formula; space group; method; density of states at the Fermi energy [per eV per atom]
Ni8PtGe2; Immm; DFT-r2SCAN; 0.85
Y2RuIrGa4; Amm2; DFT-r2SCAN; 0.70
TaPt14Cu; P4/mmm, No. 123; DFT-r2SCAN; 1.13
Hf6PtAl2; P-62m; DFT-r2SCAN; 0.70
KUS2; R-3m, No. 166; r2SCAN+rVV10; 0.11
LaNi2In5; Immm, No. 71; DFT-r2SCAN; 0.35
MgPt7; Fm-3m; DFT-r2SCAN; 1.14
Co5NiAl6; Cmmm, No. 65; DFT-r2SCAN; 0.23
La7PtBr12; R-3, No. 148; r2SCAN+rVV10; 0.24
CoGaSn2Te; P4/mmm, No. 123; DFT-r2SCAN; 0.12
Ta6NbCo6; R-3m, No. 166; DFT-r2SCAN; 0.93
Ti2Pd4Pt; C2/m, No. 12; DFT-r2SCAN; 0.43